{"compound": "Li3Ca2Ni3N3", "space_group": "P2/m", "system": "double counting: following, bands: r2scan, kelvin: 600", "method": "r2SCAN+DMFT at 600 K", "DMFT magnetic-ion character of the band-edge states (lesser of the two edge values, 0 if there is no gap or a broad band defines it) [%]": 0.00}
{"compound": "Li3CuGa4S8", "space_group": "P-4", "method": "DFT-r2SCAN", "ρ_calc [g/cc]": 3.30, "ΔE vs. competing phases [meV per atom]": 4, "cohesive energy [eV atom⁻¹]": 3.79}
{"compound": "cubic Si(100) covered by cubic TiN(100)", "method": "r2SCAN+rVV10 with HSE06 band edges", "remark": "this method failed a lab check: a barrier's change between two metals on one substrate", "n-type SBH [eV]": 0.65, "p-type SBH [eV]": 0.46, "experiment": "TiN on Si: Schottky barrier for electrons = 0.55 eV ((100) face, n-type, I-V), Schottky barrier for holes = 0.69 eV (p-type, as-deposited reactively sputtered TiN film)"}
{"compound": "Sr9Ni2Pd19", "space_group": "R-3m", "method": "r2SCAN+DMFT at 600 K with a fixed double counting, paramagnetic", "band gap of the paramagnetic state from DMFT [eV]": 0.0, "maximum instantaneous local moment along a single axis (DMFT) [μ_B]": 1.03, "largest dynamically screened local magnetic moment along a single axis in the paramagnetic phase (DMFT) [μ_B]": 0.82}
{"compound": "InHf4N2S", "space_group": "P-6m2", "method": "DFT-r2SCAN", "450 nm reflectance [%]": 51, "550 nm reflectance [%]": 53, "633 nm reflectance [%]": 54, "650 nm reflectance [%]": 53}
{"compound": "HfZrNi", "space_group": "Cm", "method": "DFT-r2SCAN", "unscreened plasma energy of the conduction electrons [eV]": 2.96, "minimum unscreened plasma energy over polarizations [eV]": 2.40, "lowest plasmon energy [eV]": 15.48, "plasmonic FOM (−Re ε/Im ε) at 633 nm": 0.11, "fraction of incident sunlight absorbed by an opaque specimen [%]": 40, "light transmittance τv of a 10 nm layer [%]": 21}
{"compound": "Hf2Ta2C3N", "space_group": "Pmmm", "system": "neutral Hf vacancy (next to 4 C and 2 N), 32-atom cell", "method": "DFT-r2SCAN", "DOS within ~0.4 eV of EF [states/eV per atom]": 0.184}
{"compound": "YCo2Al2B", "space_group": "P4/mmm", "method": "DFT-r2SCAN", "magnetization M [μB/atom]": 0.21}
{"compound": "MgTe0.979O0.021", "space_group": "P6_3mc", "system": "random solid solution", "method": "DFT-HSE06", "computed band gap including spin-orbit coupling [eV]": 2.48}
{"compound": "CaLaRh2In4", "space_group": "Amm2", "method": "DFT-r2SCAN", "CIELAB lightness L*": 74, "a* value": 4, "CIELAB b* (+ yellow, − blue)": -1, "chroma in the CIE L*a*b* colour space": 4}
{"compound": "CaAu2BiSb", "space_group": "P2_1/m", "method": "r2SCAN+rVV10", "CIELAB lightness L*": 79, "a* value": -1, "CIELAB b* (+ yellow, − blue)": 1, "chroma in the CIE L*a*b* colour space": 2}
{"compound": "InTi2AlSb4", "space_group": "R3m", "method": "SevenNet-0 (machine-learned potential)", "lowest zone-centre optic mode frequency (negative when imaginary) [cm^-1]": 20.60}
{"compound": "SrCaLu4O8", "space_group": "Amm2", "method": "SevenNet-l3i5 (machine-learned potential)", "atomic volume [Å^3/atom]": 13.9}
{"compound": "La3Cu2", "space_group": "I4/mmm", "method": "DFT-r2SCAN", "E_f [eV atom⁻¹]": -0.09}
{"compound": "Ca5Pd", "space_group": "Pmma", "method": "DFT-r2SCAN", "nearest-neighbour Ca–Pd distance [Å]": 3.02}
{"compound": "BaFeAl3", "space_group": "Pm-3m", "method": "DFT-r2SCAN", "bulk modulus B [GPa]": 57}
{"compound": "C4H2Ag2O4", "space_group": "P21/c", "method": "r2SCAN+rVV10", "bulk modulus B [GPa]": 38}
{"compound": "stannite copper zinc germanium sulfide", "system": "Mo replacing Cu, 1 of 10 replaced", "method": "DFT-PBEsol", "energy of substitution [eV]": 2.43}
{"compound": "In3AsS2", "space_group": "C2/m", "method": "DFT-PBEsol", "atomic volume [Å^3/atom]": 21.9}
{"compound": "C9H14N4O3", "space_group": "Pc", "method": "r2SCAN+rVV10 shifted to the HSE06 gap", "direct absorption onset at α = 1 μm⁻¹ [eV]": 4.96, "computed absorption onset energy minus bandgap [eV]": 0.35, "direct absorption onset at α = 10 μm⁻¹ [eV]": 5.02, "direct contribution to the absorption coefficient at 589 nm [per μm]": 0.00, "η_max of an ideal 0.5 μm thick solar cell (direct transitions only) [%]": 0.0}
{"compound": "cubic beryllium nitride", "method": "DFT-r2SCAN", "optical dielectric constant": 4.31, "ε_ionic": 6.26, "RI": 2.08, "birefringence Δn": 0.000, "reflectance in the transparent region below the gap": 0.122, "electronic part of the polarisability (αel) [Å³ per formula unit]": 4.18}
{"compound": "NbWSiC3", "space_group": "P3m1", "system": "+0.8% biaxial strain in the (10-10) plane", "method": "DFT-PBEsol", "DOS within ~0.2 eV of EF [states/eV per atom]": 0.445, "strain energy Es [meV per atom]": 2.143, "half-trace of the in-plane stress tensor (compression negative) [GPa]": 3.476}
{"compound": "MgZn4Te5", "space_group": "P3m1", "method": "r2SCAN+rVV10", "energy above the convex hull [meV per atom]": 17, "cohesive energy [eV atom⁻¹]": 2.72, "ρ_calc [g/cc]": 5.27, "formation energy per atom including spin-orbit coupling [eV atom⁻¹]": -0.606}
{"compound": "In2Zr2TiS6", "space_group": "C2/m", "method": "DFT-r2SCAN", "size of the Zr NMR quadrupolar coupling CQ [MHz]": 8.49, "highest Zr NQR frequency [MHz]": 2.53, "Ti-site Vzz [×10²¹ V/m²]": -2.85, "ηQ(Ti)": 0.82, "size of the Ti NMR quadrupolar coupling CQ [MHz]": 17.0, "highest Ti NQR frequency [MHz]": 3.38}